We ran derived from the RPA on formation and cohesion (on r2SCAN's orbitals) on hafnium diarsenide [Pnma] and found that its heat of formation per weight by the RPA is 0.707 kJ/g.